DFT results

BaCu<sub>3</sub>O<sub>4</sub> (space group Cmmm) was studied in r2SCAN, where its a-axis thermal pressure coefficient at 300 K equals 1.9 MPa/K, its temperature derivative of thermal pressure in the b direction at 300 K equals 2.0 MPa/K and its thermal pressure coefficient along the c axis at 300 K equals 2.2 MPa/K.

Within r2SCAN, SrGe<sub>4</sub>O<sub>9</sub> (space group P321) is found to have an a-axis thermal pressure coefficient at 300 K of 1.7 MPa/K, a temperature derivative of thermal pressure in the b direction at 300 K of 1.7 MPa/K and a thermal pressure coefficient along the c axis at 300 K of 1.8 MPa/K.